Co2PtO6 (#162) by r2SCAN → computed minimum direct band gap 0.77 eV
Y2C (#166), -2% equibiaxial strain in (0001) by PBE → density of states N(E) averaged over approximately EF ± 0.2 eV 0.859 states/eV per atom, average electron speed at the Fermi level 2.349 10⁵ m/s, elastic strain energy 11.33 meV/atom, average of the two in-plane principal stresses (tension taken as positive) -3.920 GPa